Compound & Space group & Method & Volume-specific absorption cross-section σ_abs/V of a small sphere in H₂O (400–700 nm) [μm²/μm³] & Volume-specific absorption cross-section σ_abs/V of a small sphere in H₂O (700–1350 nm) [μm²/μm³] \\
\hline
AlSr2Ge & P2_1/m, no. 11 & r²SCAN & 16 & 5.2 \\
Al9Rh2La & P6/mmm, no. 191 & r²SCAN & 11 & 2.7 \\
Ag5SbS6 & C2/m, no. 12 & r²SCAN & 15 & 13 \\
Ga2Ni2ScY & P-3m1, no. 164 & r²SCAN & 22 & 5.9 \\
Be3Mo2B2 & C2/m, no. 12 & r²SCAN & 12 & 4.9 \\
Zn2Au4LaCa & P4/mmm, no. 123 & r²SCAN & 33 & 3.1 \\
Sn11La5 & Immm, no. 71 & r²SCAN & 17 & 4.7 \\
Pt3IrBa8 & R-3m, no. 166 & r²SCAN+rVV10 & 24 & 13 \\
Ga7Cu5La & Imm2, no. 44 & r²SCAN & 11 & 3.4 \\
Ti2Ni-type RhHf2 & - & r²SCAN & 12 & 4.7 \\
InCu8Mg3 & R3m, no. 160 & r²SCAN & 21 & 3.0 \\
BiAl2Y5 & I4/mcm, no. 140 & r²SCAN & 20 & 5.7 \\